La₄As₃S (space group Cmmm, orthorhombic); r2SCAN+rVV10; shear modulus of elasticity: 45.2 GPa; modulus of elasticity: 113 GPa; Poisson's coefficient ν: 0.25; density ρ: 5.94 g/cm^3; B: 75.4 GPa; universal anisotropy index A^U: 0.99
Ca₂GeVO₆ (space group P2₁/c, monoclinic); r2SCAN+U; shear modulus of elasticity: 109 GPa; modulus of elasticity: 275 GPa